With r2SCAN meta-GGA, we obtain for V₁₇Zr₂ [R-3m] a unit cell volume (hexagonal axes, 57 atoms) of 844.7 Å³ and a volume per atom of 14.82 Å³.
With r2SCAN meta-GGA, we obtain for zinc-blende gallium nitride [F-43m] a unit cell volume of 91.56 Å³ and a number of atoms in the cell of 8.
With r2SCAN meta-GGA, we obtain for MnFeRhGe [F-43m] a unit cell volume (Z = 4) of 202.2 Å³ and a volume per atom of 12.64 Å³.
With r²SCAN+rVV10, we obtain for IrLa₆Br₁₁ [C2/m] a unit cell volume (Z = 2) of 1132 Å³.
Calculations on Al₄AgNi [P4/mmm] with MACE-MPA-0 (machine-learned potential) yield a unit cell volume of 102.2 Å³ and a number of formula units Z of 1.
With DFT (PBEsol), we obtain for Cs4Au4Se2TeS [Imm2] a unit cell volume of 863.2 Å³ and a number of formula units Z of 2.
Calculations on downeyite (selenium dioxide) with rev-vdW-DF2 yield a unit cell volume (Z = 8) of 353.1 Å³ and a volume per atom of 14.71 Å³.
With DFT (PBEsol), we obtain for Cu₃YP₂ [P-3m1] a unit cell volume of 86.59 Å³ and a number of formula units Z of 1.
Calculations on NiCeSi [I4₁md] with r2SCAN meta-GGA yield a unit cell volume (Z = 4) of 226.6 Å³.
Calculations on WReTe4 [P-6m2] with DFT-LDA yield a unit cell volume (Z = 1) of 143.6 Å³.
With DFT (PBEsol), we obtain for LiPr2Se3H [Immm] a unit cell volume (Z = 2) of 280.6 Å³ and a volume per atom of 20.04 Å³.
With r2SCAN meta-GGA, we obtain for InGaS2 [C2/c] a unit cell volume (16 atoms) of 397.7 Å³.
With rev-vdW-DF2, we obtain for W₂Al [Fmmm] a unit cell volume (12 atoms) of 187.2 Å³.
With MACE-MPA-0 (machine-learned potential), we obtain for VRhBa₃O₇ [I4mm] a unit cell volume of 354.5 Å³ and a number of atoms in the cell of 24.
Calculations on MoTiN [I4₁md] with optB88-vdW yield a unit cell volume of 144.9 Å³, a number of formula units Z of 4 and a volume per atom of 12.08 Å³.
With DFT (PBEsol), we obtain for MgRbCsSe₂ [I-4m2] a unit cell volume of 362.7 Å³ and a number of atoms in the cell of 10.